Mg2BeN2 (P21/c) was studied in r²SCAN, where its cell volume (Z = 4) equals 210.8 Å³.

Within r²SCAN, CsCl-type MnRh is found to have a cell volume (2 atoms) of 27.67 Å³.

Within r2SCAN+rVV10, Cs4CuP2Cl12 (C2/m) is found to have a cell volume of 1070 Å³ and a number of atoms in the cell of 38.

Co₃CuAl₄ (P2/m, #10) was studied in r²SCAN, where its cell volume equals 94.91 Å³ and its number of formula units Z equals 1.

rock-salt TiN (Fm-3m) was studied in SCAN+rVV10, where its cell volume (Z = 4) equals 75.65 Å³ and its volume per atom equals 9.456 Å³.

ScTe (Fm-3m) was studied in GGA-PBE, where its cell volume equals 205.1 Å³ and its number of formula units Z equals 4.

Within rigid-ion Morse (force field), Ba₃SrZr₂O₈ (Amm2, #38) is found to have a cell volume of 469.2 Å³ and a number of atoms in the cell of 28.

GeI₂ (R3̄m, #166) was studied in LDA, where its cell volume (hexagonal axes, Z = 3) equals 305.0 Å³.

NiAs-type MoN was studied in GGA-PBE, where its cell volume equals 40.16 Å³ and its number of atoms in the cell equals 4.

Within MACE-MPA-0+D3(BJ) (machine-learned potential), BaSrZrTiO₆ (I4̄, #82) is found to have a cell volume of 270.9 Å³ and a number of atoms in the cell of 20.

Within r²SCAN, HgHfN₂ (R3̄m, #166) is found to have a cell volume (hexagonal axes, Z = 3) of 179.5 Å³.

Within r2SCAN+rVV10, AgSnSi₂Te₆ (C2/c, #15) is found to have a cell volume (40 atoms) of 1252 Å³.

Ti2WPd (Immm) was studied in SevenNet-l3i5 (machine-learned potential), where its cell volume (Z = 2) equals 125.5 Å³ and its volume per atom equals 15.69 Å³.

AlBAs₂ (P4̄m2, #115) was studied in PET-OMat-S (machine-learned potential), where its cell volume (4 atoms) equals 74.31 Å³ and its volume per atom equals 18.58 Å³.

Within rev-vdW-DF2, Pb₂Si₄C₃Ge₃ (P3m1, #156) is found to have a cell volume (12 atoms) of 218.2 Å³.

Within LDA, MgCd₃Te₃Se (Pm, #6) is found to have a cell volume of 252.6 Å³ and a number of formula units Z of 1.

Ta₃Ni₄IrPt₂ (C2/m, #12) was studied in r²SCAN, where its cell volume equals 278.4 Å³, its number of atoms in the cell equals 20 and its volume per atom equals 13.92 Å³.

Within GFN1-xTB (tight binding), CSi11 (R3) is found to have a cell volume (hexagonal axes, 36 atoms) of 712.4 Å³ and a volume per atom of 19.79 Å³.

Within AM05, ScTi₂N₃ (P3̄m1, #164) is found to have a cell volume of 58.90 Å³, a number of atoms in the cell of 6 and a volume per atom of 9.817 Å³.

Within SevenNet-0+D3(BJ) (machine-learned potential), alpha-quartz SiO2 (P3221) is found to have a cell volume of 113.6 Å³, a number of atoms in the cell of 9 and a volume per atom of 12.62 Å³.

Within r²SCAN, Ti2TaRu3 (Cmmm) is found to have a cell volume (Z = 2) of 179.1 Å³.

Within r²SCAN, Hf₃ScZn₂Al₆ (R3m, #160) is found to have a cell volume (hexagonal axes, Z = 3) of 608.7 Å³.

Within LDA, Mn2V2O7 (C2/m) is found to have a cell volume (Z = 2) of 253.9 Å³ and a volume per atom of 11.54 Å³.

Within r²SCAN, CsAs2F7 (C2/m) is found to have a cell volume of 756.4 Å³ and a number of formula units Z of 4.

RbKO₆ (C2/m, #12) was studied in vdW-DF3-opt2, where its cell volume equals 266.0 Å³, its number of formula units Z equals 2 and its volume per atom equals 16.62 Å³.

Within GGA-PBE, CaCo₂P₂ (I4/mmm, #139) is found to have a cell volume (10 atoms) of 142.3 Å³.

RuNiSi₂ (P2₁, #4) was studied in PET-OMat-S (machine-learned potential), where its cell volume equals 98.03 Å³ and its number of atoms in the cell equals 8.

Within r²SCAN, LiH (Fm-3m) is found to have a cell volume of 64.26 Å³ and a number of atoms in the cell of 8.

Within GGA-PBEsol, ScNb₂O₆ (P2₁/c, #14) is found to have a cell volume of 211.1 Å³ and a number of atoms in the cell of 18.

Os₃B₄ (P6₃/mmc, #194) was studied in r²SCAN, where its cell volume equals 136.6 Å³ and its number of atoms in the cell equals 14.

calcite-type InBO₃ (R3̄c, #167) was studied in r²SCAN, where its cell volume (hexagonal axes) equals 314.7 Å³, its number of formula units Z equals 6 and its volume per atom equals 10.49 Å³.

CsKPF₆ (P3m1, #156) was studied in SevenNet-0 (machine-learned potential), where its cell volume equals 247.9 Å³ and its number of formula units Z equals 1.